{"formula": "ZnInF5", "sg": "C2/c, #15", "xc": "r2SCAN", "zinc phonon band centre [cm⁻¹]": 199, "indium phonon band centre [cm⁻¹]": 177, "fluorine phonon band centre [cm⁻¹]": 280}
{"formula": "Ti2Rh3Pt3", "sg": "Pmmm, #47", "xc": "r2SCAN", "lightness in the CIE L*a*b* color space": 84, "a*": 3, "CIE b*": -5, "C*_ab": 6}
{"formula": "TiPd4", "sg": "I4/m, #87", "xc": "PBEsol", "bulk elastic modulus [GPa]": 201}
{"formula": "Pd2RhTe6", "sg": "C2/m", "xc": "r2SCAN+rVV10", "DOS(E_F) [per eV per atom]": 0.40}